Calculations on RbPbBr3 (Pnma) with r2SCAN+rVV10 yield a B0 of 20 GPa.
Calculations on NbPO5 (P4/nmm) (+1.6% biaxial strain in the (100) plane) with r2SCAN+D3(BJ)-ATM yield an elastic strain energy of 4.640 meV per atom and an average of the two in-plane principal stresses (tension taken as positive) of 3.687 GPa.
With r2SCAN meta-GGA, we obtain for Ca5Pt2Ge (I4/mcm) an ε2 at 3 eV excluding the intraband (Drude) term of 7.4 and an ε2 at 5 eV excluding the intraband (Drude) term of 5.3.
With r2SCAN+rVV10, we obtain for orthorhombic Au2SnS3 (#36) a me* along b of 0.42 mₑ, an electron effective mass along [001] of 0.47 mₑ and an electron effective mass along a of 0.79 mₑ.
With r2SCAN meta-GGA, we obtain for orthorhombic Mg8CoAg2 (#71) a shortest Mg–Ag distance of 2.79 angstrom and a shortest Mg–Co distance of 2.83 angstrom.
Calculations on Co3Sb5As (P2/m) with r2SCAN meta-GGA yield a shortest Co–As distance of 2.39 angstrom and a shortest Co–Sb distance of 2.50 angstrom.
With r2SCAN meta-GGA, we obtain for α-PbO2 (Pbcn) a bulk-to-shear modulus ratio of 2.73, a speed of sound (longitudinal) of 4.39 km s⁻¹, a transverse sound velocity of 2.18 km s⁻¹, a Debye sound velocity vD of 2.44 km s⁻¹, a characteristic Debye temperature Θ of 304 K and a minimum lattice thermal conductivity κ_min of 0.85 W/(m K).
Calculations on hexagonal Ba2AlTaO6 (#186) with HSE06 hybrid DFT yield a calculated direct band gap of 5.07 eV, a calculated band gap with SOC of 5.03 eV, a crystallographic density Dx of 7.42 g/cm³ and an energy relative to competing phases of 25 meV per atom.
With r2SCAN with spin–orbit coupling, we obtain for electrons in erlichmanite (OsS2) (remark: The undoped crystal's own electrons and holes change the coefficient by 10 μV/K or more up to 10¹⁹ per cm³ at 300 K, up to 10¹⁹ at 600 K and up to 10²⁰ at 900 K, and the second set's often at heavier doping and lower temperature too. Those values hang on the gap, and on giving electrons and holes the same relaxation time. r2SCAN usually makes a gap too narrow. HSE06 gives these bands a gap of 0.67 eV) a maximum power factor per unit relaxation time (PF/τ) at room temperature of 1.8 ×10¹⁰ W/(m K² s), a maximum power factor per unit relaxation time (PF/τ) at 600 K of 4.8 ×10¹⁰ W/(m K² s) and a maximum power factor per unit relaxation time (PF/τ) at 900 K of 8.5 ×10¹⁰ W/(m K² s).
Calculations on orthorhombic BaSrMgAsP (#36) with r2SCAN+rVV10 yield an elastic tensor component C11 of 95.6 GPa, an elastic tensor component C12 of 31.3 GPa, an elastic tensor component C13 of 24.2 GPa, an elastic tensor component C22 of 79.0 GPa, an elastic tensor component C23 of 30.6 GPa and an elastic tensor component C33 of 53.6 GPa.
With r2SCAN+rVV10, we obtain for hexagonal La3TiBi5 (#193) a density of electronic states at εF of 0.33 per eV per atom.
With SOGGA, we obtain for tetragonal FePtPdCo (#119) a mean density of states in a window of roughly ±0.2 eV centred on EF of 0.718 states/eV per atom, an average vF of 3.529 10⁵ m/s, a spin polarisation in the vicinity of the Fermi level of -50.34 % and a highest spin moment of any atom of 2.964 Bohr magnetons.
With HSE06 hybrid DFT, we obtain for the (1 0 0) surface of tetragonal MnPt7Si2 (#139) (5.9 Å thin film) (remark: not the ground state) a mean density of states in a window of roughly ±0.2 eV centred on EF of 0.321 states/eV per atom, a spin polarisation in the vicinity of the Fermi level of 1.77 % and a highest spin moment of any atom of 4.528 Bohr magnetons.
Calculations on rhombohedral Ti2VMoB8 (#160) with the RPA on the bulk modulus (on r2SCAN's orbitals) yield a bulk modulus in the random-phase approximation of 267 GPa.
Calculations on monoclinic Ag2NbO2(PO4) (#12) with r2SCAN meta-GGA yield an effective mass of holes in the [101] direction of 10 mₑ, a m* of holes at 25° from the normal to (001) of 12 mₑ and a mh* along b of 12 mₑ.
With Boltzmann equation in PET-MAD, on a structure that the potential relaxed and DFT didn't, we obtain for monoclinic NaCoGeO4 (#11) (temperature: 300) an average κL at room temperature (MLIP, BTE) of 14.63 W/(m K), a κph at room temperature along the most thermally conductive direction, from the BTE using a machine learning potential (MLP) of 20.98 W/(m K), a κL along the lowest-κ direction at room temperature (MLIP, BTE) of 3.73 W/(m K), a ratio of maximum to minimum directional lattice thermal conductivity at room temperature from the Boltzmann transport equation with a machine learning interatomic potential of 5.63, an average lattice thermal conductivity without isotope scattering at room temperature from the Boltzmann transport equation with a machine-learned interatomic potential of 14.90 W/(m K) and an avg. phonon linewidth/frequency (300 K, BTE, ML potential) of 1.08 %.
With r2SCAN+rVV10, we obtain for triclinic Ca16Mg7CrBi16 (#1) a crystallographic density Dx of 5.69 g/cm³, an energy relative to competing phases of 18 meV per atom, an energy of cohesion of 3.18 eV/atom and a N(EF) of 0.06 per eV per atom.
Calculations on a Li-for-Sr substitution (LiSr) in cubic Sr(NO3)2 (#205) with r2SCAN with HSE06 band edges (remark: further charges may be stable) yield a no. of unpaired electrons for defect charge 0 of 1 and a no. of unpaired electrons for defect charge -1 of 0.00.
With r2SCAN+U+rVV10, we obtain for CrHP2O7·7H2O (P-1) a saturation magnetization of 0.13 T.
With G₀W₀@HSE06, we obtain for NaCl-type CsF (structure relaxed at the r²SCAN level) a calculated direct band gap of 9.95 eV.
With r2SCAN meta-GGA, we obtain for tetragonal AgAu2Zn2 (#127) (remark: metallic, and in good metals electrons carry most of the heat) a bulk-to-shear modulus ratio of 4.07, a speed of sound (longitudinal) of 3.52 km s⁻¹, a transverse sound velocity of 1.52 km s⁻¹, a Debye sound velocity vD of 1.71 km s⁻¹, a characteristic Debye temperature Θ of 201 K and a minimum lattice thermal conductivity κ_min of 0.57 W/(m K).
With r2SCAN meta-GGA, we obtain for monoclinic Y4Pt2In5 (#10) an atomic volume of 24.4 Å³/atom.
Calculations on SnGe3Si6 (R3m) with MACE-MPA-0 (machine-learned potential) (remark: without LO-TO splitting) yield a highest-frequency Γ mode without LO–TO splitting of 403 1/cm.
With r2SCAN+rVV10, we obtain for monoclinic Na2SrPuBr8 (#10) a m*_DOS (electrons) of 8.8 mₑ, an effective density of states in the conduction band at room temperature of 6.6e+20 per cm³, a separation between the lowest conduction band and the next one of the same spin of 0.19 eV, an effective mass of holes of 6.1 mₑ, a mh* (DOS) of 7.3 mₑ and a Nv at room temperature of 5e+20 per cm³.
With HSE06+BSE, we obtain for hexagonal BBr3 (#176) (pressurized to 1 GPa) a binding energy of the lowest Q = 0 exciton of 2.391 eV, an energy of the first bright exciton of 4.214 eV and a refractive index at 589 nm including excitonic effects of 1.951.
Calculations on cubic WNi4Ru (#216) with r2SCAN meta-GGA yield a saturation magnetization of 0.33 T and a spin polarisation at the Fermi level of 15 %.
With r2SCAN meta-GGA, we obtain for wurtzite-stannite Cu2CdGeS4 (remark: signs depend on the cell's orientation) a piezoelectric charge coefficient d15 of -5.5 pC/N, a piezoelectric charge coefficient d24 of -4.0 pC/N, a piezoelectric charge coefficient d31 of -1.7 pC/N, a piezoelectric charge coefficient d32 of -2.3 pC/N and a piezoelectric charge coefficient d33 of 3.4 pC/N.
Calculations on hexagonal AgAuAl2O4 (#187) with r2SCAN meta-GGA (remark: signs depend on the cell's orientation) yield a linear EO (Pockels) coefficient r22 of -0.11 pm/V.
With r2SCAN+rVV10, we obtain for P2/c GdTaO4(11-1) on Fm-3m Rb2PtCl6(100) a W_sep of 0.28 J m-2, a minimum atom–atom distance between film and substrate of 2.83 angstrom and a potential step due to the interface dipole of 0.94 eV.
Calculations on a-Ta0.76Si0.24O2.38 with r2SCAN+rVV10 (remark: a learned potential made the glass) yield a mass density ρm of 6.19 g/cm³.
Calculations on rhombohedral KBe2(BO3)F2 (#167) with r2SCAN shifted to the HSE06 gap yield a direct optical absorption onset E_onset at 1 μm⁻¹ of 8.75 eV, a calculated onset–gap separation (E_onset − E_gap) of 0.62 eV, a direct optical absorption onset E_onset at 10 μm⁻¹ of 9.91 eV, a direct contribution to the absorption coefficient at 589 nm of 0.00 per μm and an ideal PCE at 0.5 μm absorber thickness (direct transitions only) of 0.0 %.
With vdW-DF2, we obtain for cubic PtAs2 (#205) a longitudinal velocity of sound of 4.35 km s⁻¹, a shear wave velocity of 2.57 km s⁻¹ and a characteristic Debye temperature Θ of 306 K. Measurements on PtAs2 (Pa-3) find a Debye temperature of 325 K (approximate).